Calculations on KLiZnTe2 (No. 119) with WC yield a unit cell volume (10 atoms) of 276.0 Å³.
With rSCAN, we obtain for Zn2Al (No. 164) a unit cell volume of 45.01 Å³ and a number of atoms in the cell of 3.
Calculations on rocksalt chromium mononitride with RPBE (remark: not the ground state) yield a unit cell volume (8 atoms) of 73.98 Å³ and a volume per atom of 9.247 Å³.
With DFT-r2SCAN, we obtain for Ta4ON (No. 119) a volume of the conventional unit cell (Z = 2) of 158.2 Å³ and a volume per atom of 13.18 Å³.
Calculations on NaAlPH (P63mc) with DFT (LDA) yield a unit cell volume (Z = 2) of 132.6 Å³ and a volume per atom of 16.57 Å³.
Calculations on AlZn (No. 123) with PET-MAD-S 1.6 (machine-learned potential) yield a volume of the unit cell (2 atoms) of 31.34 Å³.
With DFT-PBEsol, we obtain for TiCoCu2Al8 (No. 89) a volume of the conventional unit cell of 179.9 Å³ and a number of atoms in the cell of 12.
Calculations on NiTcAsO7 (No. 147) with r2SCAN+U+rVV10 yield a volume of the conventional unit cell of 237.0 Å³ and a number of formula units Z of 2.
Calculations on Ge2WO7 (No. 4) with r2SCAN+rVV10 yield a unit cell volume of 812.0 Å³, a number of atoms in the cell of 80 and a volume per atom of 10.15 Å³.
Calculations on Ce5Ru3Al2 (R3) with DFT-r2SCAN yield a cell volume V (hexagonal axes, 60 atoms) of 1379 Å³.
With r2SCAN+rVV10, we obtain for CuSi2P3 (P31) a volume of the unit cell (Z = 3) of 319.1 Å³.
Calculations on ordered MgS0.5Se0.5 (No. 115) with PBE+D3(BJ) yield a unit cell volume (4 atoms) of 95.88 Å³ and a volume per atom of 23.97 Å³.
With PET-MAD-S 1.6 (machine-learned potential), we obtain for Mg2Sc3AlO8 (R-3m) a unit cell volume (hexagonal axes) of 475.4 Å³ and a number of formula units Z of 3.
With DFT-r2SCAN, we obtain for SnPb3S2SeTe (No. 107) a unit cell volume of 942.5 Å³, a number of atoms in the cell of 32 and a volume per atom of 29.45 Å³.
Calculations on CrB-type YCo with DFT-r2SCAN yield a conventional cell volume of 160.8 Å³, a number of atoms in the cell of 8 and a volume per atom of 20.10 Å³.
Calculations on Sc2InGaAl2N6 (No. 38) with DFT-PBE yield a unit cell volume (Z = 2) of 255.4 Å³.